Simulation summary

When Pb1 S1 Se1 Zn1 (space group P63mc) is calculated with HSE06 hybrid DFT, the unit cell volume is 229.7 Å³, the number of atoms in the cell is 8 and the volume per atom is 28.71 Å³.
We ran HSE06 hybrid DFT on Sr2HfGeO6 (space group I4/m) and found that its unit-cell volume (20 atoms) is 245.4 Å³ and its volume per atom is 12.27 Å³.
We ran r2SCAN meta-GGA on NiPt3 (space group R-3m) and found that its cell volume V (hexagonal axes, Z = 3) is 173.0 Å³.
We ran MACE-MPA-0 (machine-learned potential) on CaZrSiGeO7 (space group P1) and found that its unit cell volume (11 atoms) is 148.0 Å³ and its volume per atom is 13.45 Å³.
When Co1 Mg4 S1 Te4 (space group I-4) is calculated with DFT (PBEsol), the unit cell volume is 585.5 Å³, the number of formula units Z is 2 and the volume per atom is 29.27 Å³.
When Ba3ZnTaNbO9 (space group P3m1) is calculated with r2SCAN meta-GGA, the cell volume V (15 atoms) is 206.7 Å³.
When Hf3 O8 Ti1 (space group P-43m) is calculated with revTPSS, the conventional cell volume is 128.3 Å³, the number of formula units Z is 1 and the volume per atom is 10.69 Å³.
When Ag3 Au2 Eu1 (space group Cmmm) is calculated with DFT (PBEsol), the volume of the unit cell is 242.9 Å³, the number of atoms in the cell is 12 and the volume per atom is 20.24 Å³.
When Cs1 P1 Zn1 (space group P63/mmc) is calculated with PET-OMat-S+D3(BJ) (machine-learned potential), the unit-cell volume is 167.8 Å³ and the number of atoms in the cell is 6.
When Ag1 La1 Pt4 (space group F-43m) is calculated with DFT (PBEsol), the cell volume is 434.2 Å³ and the number of formula units Z is 4.
When As1 Mg1 P1 Si1 (space group I212121) is calculated with PET-OMAD-S (machine-learned potential), the unit cell volume (16 atoms) is 351.3 Å³.
We ran PET-OMAD-S (machine-learned potential) on Al3 As4 In2 P1 (space group R3m) and found that its unit cell volume (hexagonal axes) is 731.6 Å³ and its number of atoms in the cell is 30.
When Bi1 O1 Sc2 (space group P4/nmm) is calculated with DFT (PBEsol), the unit cell volume (Z = 2) is 146.0 Å³.
We ran DFT (PBEsol) on rock-salt ScN and found that its cell volume is 89.07 Å³ and its number of formula units Z is 4.
We ran PET-OMat-S+D3(BJ) (machine-learned potential) on In2O3 (space group P-3m1) and found that its unit cell volume is 63.19 Å³ and its number of formula units Z is 1.
We ran LAK on Ag2 S1 (space group Pn-3m) and found that its volume of the conventional unit cell (6 atoms) is 167.0 Å³.
We ran DFT-LDA on wurtzite ZnS and found that its cell volume (Z = 2) is 74.02 Å³ and its volume per atom is 18.51 Å³.
When Al3 Ta1 (space group Imm2) is calculated with BLYP, the unit cell volume (8 atoms) is 137.5 Å³.
We ran DFT (PBE) on Ba1 O6 Sr1 Ti1 Zr1 (space group Pm) and found that its cell volume V is 137.2 Å³ and its number of formula units Z is 1.
We ran r2SCAN meta-GGA on hexagonal WO3 (space group P6/mmm) and found that its unit-cell volume (Z = 3) is 180.8 Å³ and its volume per atom is 15.07 Å³.
We ran PET-OMat-S (machine-learned potential) on SrEuSiGe3 (space group Imm2) and found that its unit cell volume (12 atoms) is 291.1 Å³.
We ran r2SCAN+U on Cu1 Er2 O14 S2 Se2 (space group P-1) and found that its unit cell volume (Z = 1) is 273.8 Å³.
When ordered Sc0.5In0.5N (space group P4/mmm) is calculated with MACE-MPA-0 (machine-learned potential), the volume of the unit cell (4 atoms) is 49.01 Å³.
We ran DFT-LDA on In2Al3As4Sb (space group R3m) and found that its conventional cell volume (hexagonal axes) is 770.0 Å³, its number of atoms in the cell is 30 and its volume per atom is 25.67 Å³.